DFT results

cubic LaO3Ti (Pm-3m, No. 221) | GGA-PBEsol | unit-cell volume 59.63 Å³ | number of atoms in the cell 5
AlSe (P63/mmc, No. 194) | HSE06+D3 | volume of the unit cell (Z = 4) 191.0 Å³
GeN8Si4Sn (P1, No. 1) | SevenNet-l3i5 (machine-learned potential) | volume of the conventional unit cell 154.3 Å³ | number of atoms in the cell 14
Al2S5Zn2 (P21, No. 4) | r²SCANh | unit cell volume 373.5 Å³ | number of formula units Z 2 | volume per atom 20.75 Å³
Br2MnN2V (P-6m2, No. 187) | rev-vdW-DF2 | volume of the unit cell 103.2 Å³ | number of atoms in the cell 6
CuDyOSe (P4/nmm, No. 129) | GGA-PBEsol | unit cell volume (Z = 2) 127.6 Å³ | volume per atom 15.95 Å³
HKO6Ru2 (Cc, No. 9) | r²SCAN | cell volume V (40 atoms) 533.2 Å³ | volume per atom 13.33 Å³
HgIn4P4Te (R3m, No. 160) | PET-OMat-S (machine-learned potential) | conventional cell volume (hexagonal axes, 30 atoms) 845.8 Å³ | volume per atom 28.19 Å³
GeHfSiTi (Pm, No. 6) | MACE-MPA-0 (machine-learned potential) | unit cell volume 132.6 Å³ | number of formula units Z 2 | volume per atom 16.57 Å³
AlGaO3 (R-3, No. 148) | GGA-PBE | volume of the unit cell (hexagonal axes, Z = 6) 281.9 Å³
LiCuC4O4 (I-4) | r²SCAN | conventional cell volume 271.0 Å³ | number of formula units Z 2 | volume per atom 13.55 Å³
InAlN2 (Cm) | GGA-PBEsol | cell volume (24 atoms) 307.5 Å³ | volume per atom 12.81 Å³
α-F3Ga | PET-OMat-S (machine-learned potential) | cell volume V (hexagonal axes) 298.9 Å³ | number of formula units Z 6
Mg3RuZn8 (P3m1, No. 156) | r²SCAN | conventional cell volume 179.4 Å³ | number of atoms in the cell 12 | volume per atom 14.95 Å³
Mo2NpO6 (P42/mnm, No. 136) | r²SCAN+U | unit cell volume 229.7 Å³ | number of atoms in the cell 18 | volume per atom 12.76 Å³
B3InN4 (P-43m, No. 215) | SevenNet-0 (machine-learned potential) | cell volume V (8 atoms) 65.62 Å³ | volume per atom 8.203 Å³
IrMgSi (Pnma, No. 62) | r²SCAN | volume of the unit cell 184.3 Å³ | number of atoms in the cell 12 | volume per atom 15.36 Å³
ordered Sn0.25Ge0.75S (Pmmm, No. 47) | GGA-PBEsol | volume of the conventional unit cell 161.8 Å³ | number of atoms in the cell 8
ordered InAs0.25Sb0.75 (Amm2, No. 38) | GGA-PBEsol | volume of the conventional unit cell (16 atoms) 527.7 Å³
AlRhRuTa (I-4m2, No. 119) | vdW-DF3-opt2 | cell volume 118.1 Å³ | number of atoms in the cell 8 | volume per atom 14.77 Å³
Sb2Sc5Te2 (Cmce, No. 64) | r²SCAN+rVV10 | unit cell volume (Z = 4) 843.5 Å³
C12H11N3O7 (P-1, No. 2) | r²SCAN+rVV10 | unit-cell volume (Z = 2) 628.3 Å³ | volume per atom 9.520 Å³
Al2NiRh (Fm-3m, No. 225) | r²SCAN | unit cell volume (Z = 4) 201.8 Å³ | volume per atom 12.61 Å³
h-BN (P63/mmc) | optB88-vdW | unit cell volume (4 atoms) 35.45 Å³ | volume per atom 8.864 Å³